With r2SCAN shifted to the HSE06 gap, we obtain for rhombohedral AuAg₃Se₂ [R32] a refractive index at 589 nm (across c) of 3.60 and a refractive index at 589 nm (along c) of 4.29.
Calculations on monoclinic GaLaSe₂ [Cm] with r2SCAN+rVV10 shifted to the HSE06 gap yield a refractive index at 589 nm (perpendicular to the ab plane) of 4.06, a refractive index at 589 nm (along b) of 4.44 and a refractive index at 589 nm (along a) of 4.45.
Calculations on monoclinic C₁₂H₁₂Br₂N₄O₃ [P2₁] with r2SCAN+rVV10 shifted to the HSE06 gap yield a refractive index at 589 nm (along b) of 1.68, a refractive index at 589 nm (along a) of 1.81 and a refractive index at 589 nm (perpendicular to the ab plane) of 1.85.
With r2SCAN+rVV10 shifted to the HSE06 gap, we obtain for triclinic C₂₆H₁₈F₈N₄O₈ [P1̄] a refractive index at 589 nm (at 18° from a) of 1.54, a refractive index at 589 nm (at 24° from c) of 1.83 and a refractive index at 589 nm (at 19° from b) of 1.87.
Calculations on Gd(OH)3 [P63/m] with r2SCAN shifted to the HSE06 gap yield a refractive index at 589 nm (across c) of 1.78 and a refractive index at 589 nm (along c) of 1.81.
With r2SCAN+rVV10 shifted to the HSE06 gap, we obtain for FrHCl6 [C2/m] a refractive index at 589 nm (along b) of 1.58, a refractive index at 589 nm (at 31° from c) of 1.67 and a refractive index at 589 nm (at 27° from a) of 2.28.
With r2SCAN shifted to the HSE06 gap+SOC, we obtain for Rb3AcBi2Se6 [C2/m] a refractive index at 589 nm (perpendicular to the ab plane) of 3.01, a refractive index at 589 nm (along b) of 3.57 and a refractive index at 589 nm (along a) of 3.59.
With r2SCAN+rVV10 shifted to the HSE06 gap, we obtain for rhombohedral PmKSe₂ [R3̄m] a refractive index at 589 nm (across c) of 2.51 and a refractive index at 589 nm (along c) of 2.32.
With r2SCAN shifted to the HSE06 gap, we obtain for LiYb(CN2)2 [Pbcn] a refractive index at 589 nm (along a) of 2.49, a refractive index at 589 nm (along b) of 1.79 and a refractive index at 589 nm (along c) of 1.85.
With r2SCAN shifted to the HSE06 gap, we obtain for ZrTaO4 [I41md] a refractive index at 589 nm (across c) of 0.92 and a refractive index at 589 nm (along c) of 1.42.
With r2SCAN+U shifted to the HSE06 gap, we obtain for triclinic VNb₄MgO₁₂ [P1] a refractive index at 589 nm (at 32° from a) of 2.28, a refractive index at 589 nm (at 39° from c) of 2.29 and a refractive index at 589 nm (at 44° from b) of 2.42.
Calculations on monoclinic Ag₂CeNa₂S₄ [C2/m] with r2SCAN shifted to the HSE06 gap yield a refractive index at 589 nm (nearly perpendicular to the ab plane) of 2.52, a refractive index at 589 nm (along b) of 2.80 and a refractive index at 589 nm (at 5° from a) of 3.24.
Calculations on rhombohedral MoBe₂CsF₈ [R3̄] with r2SCAN+U shifted to the HSE06 gap yield a refractive index at 589 nm (across c) of 1.47 and a refractive index at 589 nm (along c) of 1.48.
With r2SCAN+rVV10 shifted to the HSE06 gap, we obtain for triclinic C₁₅H₁₃NO₅ [P1] a refractive index at 589 nm (at 23° from a) of 1.68, a refractive index at 589 nm (at 54° from c) of 1.82 and a refractive index at 589 nm (at 43° from c) of 2.01.
With r2SCAN shifted to the HSE06 gap, we obtain for TlZn3GaO6 [R3m] a refractive index at 589 nm (across c) of 2.21 and a refractive index at 589 nm (along c) of 2.19.
With r2SCAN shifted to the HSE06 gap, we obtain for Ba3(Te2O5)(TeO3)Br2 [Pnma] a refractive index at 589 nm (along a) of 1.94, a refractive index at 589 nm (along b) of 2.00 and a refractive index at 589 nm (along c) of 1.94.
Calculations on Mn2PtSe6 [C2/m] with r2SCAN+rVV10 shifted to the HSE06 gap yield a refractive index at 589 nm (at 48° from c) of 3.87, a refractive index at 589 nm (at 34° from a) of 3.14 and a refractive index at 589 nm (along b) of 3.82.
With r2SCAN+rVV10 shifted to the HSE06 gap, we obtain for monoclinic C₂H₆F₃NOSi [P2₁/c] a refractive index at 589 nm (at 24° from a) of 1.45, a refractive index at 589 nm (at 42° from c) of 1.46 and a refractive index at 589 nm (along b) of 1.52.
Calculations on monoclinic K₄O₂Br₃ [C2/c] with r2SCAN+rVV10 shifted to the HSE06 gap yield a refractive index at 589 nm (at 29° from c) of 1.55, a refractive index at 589 nm (along b) of 1.56 and a refractive index at 589 nm (at 32° from a) of 1.58.
With r2SCAN+rVV10 shifted to the HSE06 gap, we obtain for monoclinic Tl₂RbCs₃Br₆ [C2/m] a refractive index at 589 nm (perpendicular to the ab plane) of 1.82, a refractive index at 589 nm (along a) of 1.83 and a refractive index at 589 nm (along b) of 1.83.
With r2SCAN+rVV10 shifted to the HSE06 gap, we obtain for InSBr [P3m1] a refractive index at 589 nm (across c) of 2.41 and a refractive index at 589 nm (along c) of 2.32.
With r2SCAN shifted to the HSE06 gap, we obtain for orthorhombic niobium dioxide fluoride (NbO₂F) [Imma] a refractive index at 589 nm (along a) of 2.33, a refractive index at 589 nm (along b) of 2.05 and a refractive index at 589 nm (along c) of 1.96.
Calculations on orthorhombic CH₃N₅OZn [Pbcm] with r2SCAN+rVV10 shifted to the HSE06 gap yield a refractive index at 589 nm (along a) of 1.85, a refractive index at 589 nm (along b) of 1.85 and a refractive index at 589 nm (along c) of 1.56.
Calculations on C28H20N6 [P-1] with r2SCAN+rVV10 shifted to the HSE06 gap yield a refractive index at 589 nm (at 29° from c) of 1.55, a refractive index at 589 nm (at 42° from b) of 1.95 and a refractive index at 589 nm (at 31° from a) of 2.11.
Calculations on monoclinic TmRbSiSe₄ [P2₁/m] with r2SCAN+rVV10 shifted to the HSE06 gap yield a refractive index at 589 nm (at 32° from c) of 2.35, a refractive index at 589 nm (along b) of 2.43 and a refractive index at 589 nm (at 13° from a) of 2.49.
With r2SCAN+rVV10 shifted to the HSE06 gap, we obtain for orthorhombic CuFrS [Cmcm] a refractive index at 589 nm (along a) of 1.93, a refractive index at 589 nm (along b) of 2.11 and a refractive index at 589 nm (along c) of 2.47.
Calculations on triclinic C₂₄H₂₇N₃O₈SZn [P1] with r2SCAN+rVV10 shifted to the HSE06 gap yield a refractive index at 589 nm (at 42° from b) of 1.61, a refractive index at 589 nm (at 16° from a) of 1.82 and a refractive index at 589 nm (at 49° from b) of 2.09.
Calculations on monoclinic FeNaKBr₄ [P2₁] with r2SCAN+U+rVV10 shifted to the HSE06 gap yield a refractive index at 589 nm (at 8° from c) of 1.77, a refractive index at 589 nm (along b) of 1.77 and a refractive index at 589 nm (nearly perpendicular to the bc plane) of 1.79.
Calculations on monoclinic Hg₂ReO₆H [Cm] with r2SCAN+rVV10 shifted to the HSE06 gap yield a refractive index at 589 nm (at 51° from c) of 1.99, a refractive index at 589 nm (at 13° from a) of 2.05 and a refractive index at 589 nm (along b) of 2.13.
Calculations on monoclinic rubidium hydrogen sulphate (RbHSO₄) [P2₁/c] with r2SCAN shifted to the HSE06 gap yield a refractive index at 589 nm (at 48° from a) of 1.51, a refractive index at 589 nm (along b) of 1.53 and a refractive index at 589 nm (at 29° from c) of 1.55. In experiments on it, the refractive index is 1.473.
Calculations on monoclinic Ba₂SiP₂ [P2₁/c] with r2SCAN+rVV10 shifted to the HSE06 gap yield a refractive index at 589 nm (nearly perpendicular to the bc plane) of 2.38, a refractive index at 589 nm (along b) of 3.47 and a refractive index at 589 nm (at 4° from c) of 3.87.
With r2SCAN shifted to the HSE06 gap, we obtain for monoclinic PdBiCsF₆ [Cm] a refractive index at 589 nm (along c) of 1.59, a refractive index at 589 nm (along b) of 1.65 and a refractive index at 589 nm (along a) of 1.66.